DFT results

Compound  Space group  Method  Result
GaZn2AgS4  I-42m  phonons at Γ and the response to a field (r²SCAN+rVV10)  static dielectric constant used in AMSET 8.7; effective energy of the polar optical phonons 40 meV
Mn3SiN  Cmcm  r2SCAN meta-GGA  Mn 3d projected DOS at the Fermi level (states/eV per Mn atom) 0.61; Si 3p projected DOS at the Fermi level (states/eV per Si atom) 0.23; N 2p projected DOS at the Fermi level (states/eV per N atom) 0.11